With rSCAN, we obtain for CsHI2 (I4/mcm, #140) a volume of the conventional unit cell (16 atoms) of 690.0 Å³.

Calculations on alpha-ThSi2-type LaGe2 (I41/amd, #141) with TPSS yield a volume of the conventional unit cell of 288.7 Å³ and a number of atoms in the cell of 12.

With PET-MAD-S 1.6 (machine-learned potential), we obtain for vacancy-ordered double perovskite Cs2TeCl6 a volume of the conventional unit cell (36 atoms) of 1173 Å³.

Calculations on ScMoC2 (P63/mmc) with HSE yield a volume of the conventional unit cell (Z = 2) of 87.22 Å³ and a volume per atom of 10.90 Å³.

With r²SCAN, we obtain for MgAu4 (I4/m) a volume of the conventional unit cell (10 atoms) of 173.8 Å³ and a volume per atom of 17.38 Å³.

Calculations on Sr2Cr2F10·H2O (Cmce, #64) with r2SCAN+U yield a volume of the conventional unit cell of 1648 Å³ and a number of formula units Z of 8.

Calculations on CaF2-type NiSi2 with r²SCAN yield a volume of the conventional unit cell (12 atoms) of 156.0 Å³ and a volume per atom of 13.00 Å³.

Calculations on CoAl3O6 (R3, #146) with HSE yield a volume of the conventional unit cell (hexagonal axes, Z = 3) of 253.5 Å³.

Calculations on Hf4N4SO (Cm, #8) with SevenNet-0+D3(BJ) (machine-learned potential) yield a volume of the conventional unit cell of 397.3 Å³ and a number of formula units Z of 2.

Calculations on Mg2ZrAu (I4/mmm) with r2SCAN-L yield a volume of the conventional unit cell (Z = 4) of 319.6 Å³.

Calculations on CePtSi2 (Cmcm, #63) with GGA-PBE yield a volume of the conventional unit cell (16 atoms) of 302.0 Å³ and a volume per atom of 18.87 Å³.

With r²SCAN, we obtain for LaHfAs (P4/nmm) a volume of the conventional unit cell of 146.8 Å³, a number of formula units Z of 2 and a volume per atom of 24.46 Å³.

Calculations on HfTaPdSb3 (I212121, #24) with HSE yield a volume of the conventional unit cell of 504.6 Å³ and a number of formula units Z of 4.

Calculations on rhombohedral Sb (R-3m) with PET-OMat-S (machine-learned potential) yield a volume of the conventional unit cell (hexagonal axes, 6 atoms) of 192.3 Å³ and a volume per atom of 32.04 Å³.

Calculations on Ru5Mo3 (P4/mmm, #123) with HSE yield a volume of the conventional unit cell (8 atoms) of 116.1 Å³.

With PET-OMat-S (machine-learned potential), we obtain for Si3Ge5 (P-43m, #215) a volume of the conventional unit cell (8 atoms) of 179.1 Å³.

Calculations on ZrMoZn6 (P4/mmm, #123) with HISS yield a volume of the conventional unit cell of 125.8 Å³ and a number of formula units Z of 1.

Calculations on Li5Ni3O8 (Cm, #8) with r²SCAN yield a volume of the conventional unit cell of 505.0 Å³, a number of atoms in the cell of 64 and a volume per atom of 7.890 Å³.

With DFT-LDA, we obtain for Li3ClBr2 (Imm2, #44) a volume of the conventional unit cell (Z = 2) of 261.8 Å³.

Calculations on OsS2 (Pnnm, #58) with GGA-PBE yield a volume of the conventional unit cell of 94.68 Å³, a number of formula units Z of 2 and a volume per atom of 15.78 Å³.

With DFT-LDA, we obtain for LuWF6 (Fm-3m) a volume of the conventional unit cell of 559.5 Å³ and a number of atoms in the cell of 32.

Calculations on NaNbO3 (R3m) with r²SCAN yield a volume of the conventional unit cell (hexagonal axes, 15 atoms) of 186.9 Å³.

With MS0, we obtain for Al2B (P-3m1, #164) a volume of the conventional unit cell of 76.82 Å³ and a number of atoms in the cell of 6.

With r²SCAN, we obtain for wurtzite AlN a volume of the conventional unit cell (4 atoms) of 41.60 Å³ and a volume per atom of 10.40 Å³.